Calculated properties

According to r²SCAN+rVV10, CuYRbBr₅ in C2/c, no. 15 has an energy above the ground-state hull of 53 meV atom⁻¹, a cohesive energy of 3.72 eV/atom and a theoretical density of 4.04 g cm⁻³.
At the r²SCAN+rVV10 level, PbSr₂BaBr₈ in Pmmm, no. 47 shows an energy above the ground-state hull of 33 meV atom⁻¹, a cohesive energy of 3.84 eV/atom, a theoretical density of 4.71 g cm⁻³ and an energy of formation including the spin-orbit interaction of -2.055 eV/atom.
According to r²SCAN+rVV10, C₁₄H₁₈Cl₂N₆O₆ in P-1, no. 2 has an energy above the ground-state hull of 219 meV atom⁻¹, a cohesive energy of 4.70 eV/atom and a theoretical density of 1.65 g cm⁻³.
At the r²SCAN+rVV10 level, K2GaSb2 in Pnma shows an energy above the ground-state hull of 0.0 meV atom⁻¹, a cohesive energy of 2.62 eV/atom, a theoretical density of 3.70 g cm⁻³ and an energy of formation including the spin-orbit interaction of -0.530 eV/atom. Measurements on K2GaSb2 (orthorhombic) find a density of 3.64 g/cm³ (calculated from X-ray cell).
According to r²SCAN+U+rVV10, Cr₂PbRb₃Cl₉ in C2, no. 5 has an energy above the ground-state hull of 34 meV atom⁻¹, a theoretical density of 3.53 g cm⁻³ and an energy of formation including the spin-orbit interaction of -1.702 eV/atom.
According to r²SCAN+U, CrCaSi₂O₆ in Pbca, no. 61 has an energy above the ground-state hull of 101 meV atom⁻¹ and a theoretical density of 3.28 g cm⁻³.
According to r2SCAN meta-GGA, CrBa₃N₄ in Pnma, no. 62 has an energy above the ground-state hull of 27 meV atom⁻¹, a cohesive energy of 4.60 eV/atom and a theoretical density of 5.90 g cm⁻³.
According to r²SCAN+U, Co₂FeV₃P₆O₂₄ in P1, no. 1 has an energy above the ground-state hull of 12 meV atom⁻¹ and a theoretical density of 3.47 g cm⁻³.
According to r²SCAN+U, NpLi₂NaBr₆ in R3, no. 146 has an energy above the ground-state hull of 38 meV atom⁻¹ and a theoretical density of 4.37 g cm⁻³.
According to r²SCAN+U, BaMo2(P2O7)2 in C2/c has an energy above the ground-state hull of 0.0 meV atom⁻¹ and a theoretical density of 4.03 g cm⁻³.
At the r2SCAN meta-GGA level, YZrO3 in C2 shows an energy above the ground-state hull of 87 meV atom⁻¹, a cohesive energy of 7.24 eV/atom and a theoretical density of 5.48 g cm⁻³.
At the r2SCAN meta-GGA level, AuPO4 in I-4 shows an energy above the ground-state hull of 62 meV atom⁻¹, a cohesive energy of 4.40 eV/atom, a theoretical density of 6.48 g cm⁻³ and an energy of formation including the spin-orbit interaction of -1.391 eV/atom.
According to r²SCAN+rVV10, InNaTeSe in Cc, no. 9 has an energy above the ground-state hull of 32 meV atom⁻¹, a cohesive energy of 3.09 eV/atom, a theoretical density of 4.55 g cm⁻³ and an energy of formation including the spin-orbit interaction of -0.836 eV/atom.
According to r²SCAN+rVV10, RbCu2AuS2 in C2/m has an energy above the ground-state hull of 39 meV atom⁻¹, a cohesive energy of 3.73 eV/atom, a theoretical density of 5.36 g cm⁻³ and an energy of formation including the spin-orbit interaction of -0.549 eV/atom.
At the r²SCAN+rVV10 level, C₁₆H₁₈Cl₂O₂Sn in P-1, no. 2 shows an energy above the ground-state hull of 177 meV atom⁻¹, a cohesive energy of 4.74 eV/atom, a theoretical density of 1.73 g cm⁻³ and an energy of formation including the spin-orbit interaction of -0.201 eV/atom.
At the r²SCAN+U+rVV10 level, Co₂LaRbCl₈ in R-3, no. 148 shows an energy above the ground-state hull of 94 meV atom⁻¹ and a theoretical density of 3.15 g cm⁻³.
At the r²SCAN+U level, CrAgO₂F₂ in P2₁/m, no. 11 shows an energy above the ground-state hull of 95 meV atom⁻¹ and a theoretical density of 5.11 g cm⁻³.
According to r²SCAN+rVV10, TaNaKCl₆ in P-31c, no. 163 has an energy above the ground-state hull of 68 meV atom⁻¹, a cohesive energy of 3.89 eV/atom, a theoretical density of 2.96 g cm⁻³ and an energy of formation including the spin-orbit interaction of -1.860 eV/atom.
According to r²SCAN+rVV10, barium thioaluminate in P4/nbm, no. 125 has an energy above the ground-state hull of 6 meV atom⁻¹, a cohesive energy of 4.88 eV/atom and a theoretical density of 3.01 g cm⁻³.
At the r2SCAN meta-GGA level, BiIrSb in P2₁/c, no. 14 shows an energy above the ground-state hull of 0.0 meV atom⁻¹, a cohesive energy of 4.25 eV/atom, a theoretical density of 12.19 g cm⁻³ and an energy of formation including the spin-orbit interaction of -0.213 eV/atom.
At the r²SCAN+rVV10 level, AmRbFr₂Cl₆ in Fm-3m, no. 225 shows an energy above the ground-state hull of 40 meV atom⁻¹, a theoretical density of 4.35 g cm⁻³ and an energy of formation including the spin-orbit interaction of -2.352 eV/atom.
According to r²SCAN+rVV10, Ba(OH)I·4H2O in P-1 has an energy above the ground-state hull of 0.0 meV atom⁻¹, a cohesive energy of 3.77 eV/atom, a theoretical density of 3.07 g cm⁻³ and an energy of formation including the spin-orbit interaction of -1.336 eV/atom.
According to r2SCAN meta-GGA, PdFeZr₂Sb₂ in I-42d, no. 122 has an energy above the ground-state hull of 0.0 meV atom⁻¹, a cohesive energy of 4.93 eV/atom, a theoretical density of 8.12 g cm⁻³ and an energy of formation including the spin-orbit interaction of -0.720 eV/atom.
According to r²SCAN+rVV10, Sn₂KCl₅ in I4/mcm, no. 140 has an energy above the ground-state hull of 0.0 meV atom⁻¹, a cohesive energy of 3.32 eV/atom, a theoretical density of 3.50 g cm⁻³ and an energy of formation including the spin-orbit interaction of -1.507 eV/atom.